Computed values

| Formula | Symmetry | Theory | Remark | Result |
|---|---|---|---|---|
| SnGe | P2/c | DFT (r2SCAN) | - | conventional cell volume 92.69 Å³; number of formula units Z 2 |
| Sn3Ge3C2 | R3m | DFT-PBEsol | - | conventional cell volume (hexagonal axes) 503.2 Å³; number of formula units Z 3 |
| CuCo2O4 | Imma | r2SCAN+rVV10 | - | conventional cell volume (28 atoms) 266.6 Å³; volume per atom 9.520 Å³ |
| Y3RuSn3Ge2 | P-62m | DFT (r2SCAN) | - | conventional cell volume 201.9 Å³; number of atoms in the cell 9; volume per atom 22.43 Å³ |
| Mg3Pt6Co2Ni | C2/m | MACE-MPA-0 (machine-learned potential) | - | conventional cell volume (24 atoms) 348.7 Å³ |
| FeNi | Fd-3m | DFT (r2SCAN) | - | conventional cell volume (Z = 16) 361.3 Å³ |
| NbAgAu | P63/mmc | DFT (r2SCAN) | - | conventional cell volume 102.8 Å³; number of formula units Z 2 |
| CaMg2Bi2 | P-3m1 | SevenNet-0 (machine-learned potential) | - | conventional cell volume 154.9 Å³; number of atoms in the cell 5 |
| hcp Re | - | DFT (r2SCAN) | - | conventional cell volume 29.39 Å³; number of atoms in the cell 2 |
| H2SiCO | I212121 | r2SCAN+rVV10 | - | conventional cell volume 190.0 Å³; number of formula units Z 4 |
| 3R-MoSSe | - | PBE+D3(BJ) | - | conventional cell volume (hexagonal axes) 164.4 Å³; number of atoms in the cell 9 |
| TiMoN | R3m | MACE-MPA-0 (machine-learned potential) | - | conventional cell volume (hexagonal axes, Z = 3) 108.2 Å³; volume per atom 12.03 Å³ |
| BaAc2PtO5 | C2/m | DFT (r2SCAN) | - | conventional cell volume (18 atoms) 325.4 Å³ |
| NbCo6Cu5 | Cmmm | DFT (r2SCAN) | doubtful: it relaxed to a cell whose proportions differ from the given one's by over 8% | conventional cell volume (Z = 2) 283.6 Å³; volume per atom 11.82 Å³ |
| CaAl2As2 | R-3m | PET-OMAD-S (machine-learned potential) | - | conventional cell volume (hexagonal axes) 343.6 Å³; number of formula units Z 3 |
| Fe3NiAs2 | Pmn21 | DFT-PBEsol | - | conventional cell volume (12 atoms) 142.8 Å³; volume per atom 11.90 Å³ |